Computed values

r²SCAN run on NiGa4Al (I4/mcm) finished: elastic stiffness constant C11 = 181 GPa, elastic stiffness constant C12 = 36.8 GPa, elastic stiffness constant C13 = 58.5 GPa, elastic stiffness constant C33 = 218 GPa, elastic stiffness constant C44 = 50.8 GPa, elastic stiffness constant C66 = 55.5 GPa
r2SCAN+rVV10 run on K6Li3Al3Sb2As4 (C222) finished: K0 = 30 GPa
r²SCAN run on TaTcSb (F-43m) finished: magnetic moment = 0.00 μB per atom
r2SCAN+rVV10 run on Na2GeP2 (Ibam) finished: ΔHf = -0.38 eV/atom
r2SCAN+rVV10 run on NaPb2InCl6 (R3) finished: number of 6s electrons per lead atom in filled states = 1.9, DOS-weighted average of E − E_VBM over occupied Pb 6s states = -6.74 eV, number of 6p electrons per lead atom in filled states = 1.3, number of 5s electrons per indium atom in filled states = 1.9, DOS-weighted average of E − E_VBM over occupied In 5s states = -1.91 eV, number of 5p electrons per indium atom in filled states = 0.8
r2SCAN+U run on UMoO5 (Pcca) finished: K0 = 164 GPa
HSE06 run on Pb5ZrTi4O15 (Cmm2), Pb vacancy, site 2a at 0 0 0 finished: (2-/0) CTL above the VBM = 0.17 eV, (2-/0) CTL below the CBM = 3.03 eV
r²SCAN run on CdSiN2 (I-42d), temperature: 300 K finished: κL along a in a single 100 nm grain = 8.7 W m⁻¹ K⁻¹, b-axis κph within one 100 nm crystallite = 8.7 W m⁻¹ K⁻¹, lattice contribution to the thermal conductivity along c within one grain of size 100 nm = 8.3 W m⁻¹ K⁻¹